Computed values

BaV2O2F8 [P-1], at 300 K
functional: r2SCAN+rVV10
cubic-to-harmonic force ratio in percent at classical thermal displacements: 16
percent 4-phonon contribution to τ⁻¹ of heat-carrying phonons: 13
tunnelling contribution as a percentage of thermal conductivity: 13

strontium copper oxychloride (Sr2CuO2Cl2) [I4/mmm], at 300 K
functional: r2SCAN
cubic-to-harmonic force ratio in percent at classical thermal displacements: 17
percent 4-phonon contribution to τ⁻¹ of heat-carrying phonons: 9
tunnelling contribution as a percentage of thermal conductivity: 5

luzonite-type In0.25Ga0.75P [P-43m], at 300 K
functional: r2SCAN
cubic-to-harmonic force ratio in percent at classical thermal displacements: 16
percent 4-phonon contribution to τ⁻¹ of heat-carrying phonons: 19
tunnelling contribution as a percentage of thermal conductivity: 0.00

calcium tantalum oxide (Ca4Ta2O9) [P-3c1], at 300 K
functional: r2SCAN
cubic-to-harmonic force ratio in percent at classical thermal displacements: 15
percent 4-phonon contribution to τ⁻¹ of heat-carrying phonons: 4
tunnelling contribution as a percentage of thermal conductivity: 10

Mg3CdTe4 [P-4m2], at 300 K
functional: r2SCAN+rVV10
cubic-to-harmonic force ratio in percent at classical thermal displacements: 23
percent 4-phonon contribution to τ⁻¹ of heat-carrying phonons: 19
tunnelling contribution as a percentage of thermal conductivity: 1

AgCuCdSiSe4 [I-4], at 300 K
functional: r2SCAN
cubic-to-harmonic force ratio in percent at classical thermal displacements: 22
percent 4-phonon contribution to τ⁻¹ of heat-carrying phonons: 24
tunnelling contribution as a percentage of thermal conductivity: 10

barium germanide (Ba2Ge) [Pnma], at 300 K
functional: r2SCAN
cubic-to-harmonic force ratio in percent at classical thermal displacements: 21
percent 4-phonon contribution to τ⁻¹ of heat-carrying phonons: 10
tunnelling contribution as a percentage of thermal conductivity: 15

TbCrTeO6 [P-31c], at 600 K
functional: r2SCAN+U
cubic-to-harmonic force ratio in percent at classical thermal displacements: 19
percent 4-phonon contribution to τ⁻¹ of heat-carrying phonons: 8
tunnelling contribution as a percentage of thermal conductivity: 8

D019 MoRh3 [P63/mmc], at 300 K
functional: r2SCAN
cubic-to-harmonic force ratio in percent at classical thermal displacements: 14
percent 4-phonon contribution to τ⁻¹ of heat-carrying phonons: 14
tunnelling contribution as a percentage of thermal conductivity: 2

cesium palladium antimonide (Cs2PdSb2) [Cmcm], at 300 K
functional: r2SCAN+rVV10
cubic-to-harmonic force ratio in percent at classical thermal displacements: 25
percent 4-phonon contribution to τ⁻¹ of heat-carrying phonons: 25
tunnelling contribution as a percentage of thermal conductivity: 21

PbCl2-type thorium disulfide, at 600 K
functional: r2SCAN
cubic-to-harmonic force ratio in percent at classical thermal displacements: 21
percent 4-phonon contribution to τ⁻¹ of heat-carrying phonons: 19
tunnelling contribution as a percentage of thermal conductivity: 18

barium indium phosphide (Ba3In2P4) [Pnnm], at 300 K
functional: r2SCAN+rVV10
cubic-to-harmonic force ratio in percent at classical thermal displacements: 20
percent 4-phonon contribution to τ⁻¹ of heat-carrying phonons: 5
tunnelling contribution as a percentage of thermal conductivity: 4

ordered Mg0.5Hg0.5Te [I-42d], at 300 K
functional: r2SCAN+rVV10
cubic-to-harmonic force ratio in percent at classical thermal displacements: 26
percent 4-phonon contribution to τ⁻¹ of heat-carrying phonons: 34
tunnelling contribution as a percentage of thermal conductivity: 13

ZnIn2Se2S2 [P1], at 600 K
functional: r2SCAN+rVV10
cubic-to-harmonic force ratio in percent at classical thermal displacements: 27
percent 4-phonon contribution to τ⁻¹ of heat-carrying phonons: 17
tunnelling contribution as a percentage of thermal conductivity: 3

Sr3B2S6 [C2/c], at 300 K
functional: r2SCAN
cubic-to-harmonic force ratio in percent at classical thermal displacements: 17
percent 4-phonon contribution to τ⁻¹ of heat-carrying phonons: 8
tunnelling contribution as a percentage of thermal conductivity: 15

manganese(IV) carbonate (Mn(CO3)2) [P21/c], at 300 K
functional: r2SCAN+U
cubic-to-harmonic force ratio in percent at classical thermal displacements: 13
percent 4-phonon contribution to τ⁻¹ of heat-carrying phonons: 21
tunnelling contribution as a percentage of thermal conductivity: 3

scottyite (BaCu2Si2O7), at 300 K
functional: r2SCAN
cubic-to-harmonic force ratio in percent at classical thermal displacements: 15
percent 4-phonon contribution to τ⁻¹ of heat-carrying phonons: 10
tunnelling contribution as a percentage of thermal conductivity: 14

intermetallic Ca3Pd2 [R-3], at 600 K
functional: r2SCAN
cubic-to-harmonic force ratio in percent at classical thermal displacements: 27
percent 4-phonon contribution to τ⁻¹ of heat-carrying phonons: 11
tunnelling contribution as a percentage of thermal conductivity: 29

ordered In0.5Ga0.5Se0.5S0.5 [P-3m1], at 300 K
functional: r2SCAN+rVV10
cubic-to-harmonic force ratio in percent at classical thermal displacements: 18
percent 4-phonon contribution to τ⁻¹ of heat-carrying phonons: 13
tunnelling contribution as a percentage of thermal conductivity: 0.00

layered LiRhO2, at 300 K
functional: r2SCAN
cubic-to-harmonic force ratio in percent at classical thermal displacements: 17
percent 4-phonon contribution to τ⁻¹ of heat-carrying phonons: 33
tunnelling contribution as a percentage of thermal conductivity: 5

chromium(III) sulfate (Cr2(SO4)3) [R-3], at 600 K
functional: r2SCAN+U
cubic-to-harmonic force ratio in percent at classical thermal displacements: 19

Sr2YCu2AlO7 [Ima2], at 300 K
functional: r2SCAN
cubic-to-harmonic force ratio in percent at classical thermal displacements: 17
percent 4-phonon contribution to τ⁻¹ of heat-carrying phonons: 9
tunnelling contribution as a percentage of thermal conductivity: 22

Al3AsTe3 [Cm], at 300 K
functional: r2SCAN+rVV10
cubic-to-harmonic force ratio in percent at classical thermal displacements: 17
percent 4-phonon contribution to τ⁻¹ of heat-carrying phonons: 12
tunnelling contribution as a percentage of thermal conductivity: 0.00

ordered Ba0.5Ca0.5Te2 [P4/nbm], at 300 K
functional: r2SCAN+rVV10
cubic-to-harmonic force ratio in percent at classical thermal displacements: 23
percent 4-phonon contribution to τ⁻¹ of heat-carrying phonons: 8
tunnelling contribution as a percentage of thermal conductivity: 8

CoGe(BO3)2 [R-3], at 600 K
functional: r2SCAN+U
cubic-to-harmonic force ratio in percent at classical thermal displacements: 17
percent 4-phonon contribution to τ⁻¹ of heat-carrying phonons: 8
tunnelling contribution as a percentage of thermal conductivity: 5

GaAl3N4 [Pm], at 600 K
functional: r2SCAN
cubic-to-harmonic force ratio in percent at classical thermal displacements: 18
percent 4-phonon contribution to τ⁻¹ of heat-carrying phonons: 5
tunnelling contribution as a percentage of thermal conductivity: 0.00

SrCaZnSbAs [Cmc21], at 300 K
functional: r2SCAN+rVV10
cubic-to-harmonic force ratio in percent at classical thermal displacements: 20
percent 4-phonon contribution to τ⁻¹ of heat-carrying phonons: 6
tunnelling contribution as a percentage of thermal conductivity: 6

Pt(NO3)2 [P21/c], at 300 K
functional: r2SCAN+rVV10
cubic-to-harmonic force ratio in percent at classical thermal displacements: 12

cesium silver oxide (CsAgO) [I4/mmm], at 300 K
functional: r2SCAN+rVV10
cubic-to-harmonic force ratio in percent at classical thermal displacements: 25
percent 4-phonon contribution to τ⁻¹ of heat-carrying phonons: 10
tunnelling contribution as a percentage of thermal conductivity: 9

β-sodium manganese dioxide, at 300 K
functional: r2SCAN+U
cubic-to-harmonic force ratio in percent at classical thermal displacements: 16
percent 4-phonon contribution to τ⁻¹ of heat-carrying phonons: 18
tunnelling contribution as a percentage of thermal conductivity: 3

ordered W0.75Mo0.25Te1.5Se0.5 [P-6m2], at 300 K
functional: r2SCAN+rVV10
cubic-to-harmonic force ratio in percent at classical thermal displacements: 14
percent 4-phonon contribution to τ⁻¹ of heat-carrying phonons: 3
tunnelling contribution as a percentage of thermal conductivity: 0.00

spinel zirconium(IV) nitride, at 300 K
functional: r2SCAN
cubic-to-harmonic force ratio in percent at classical thermal displacements: 13
percent 4-phonon contribution to τ⁻¹ of heat-carrying phonons: 7
tunnelling contribution as a percentage of thermal conductivity: 7